We ran DFT-r2SCAN on a neutral native carbon interstitial in HfZrCSb (P63mc) (supercell size: 32 atoms) and found that its mean density of states in a window of roughly ±0.4 eV centred on EF is 0.416 states/eV per atom.
When Hf4FeCo (101) (I422) (terminated by Hf over Co) is calculated with DFT-r2SCAN, the workfunction is 3.91 eV.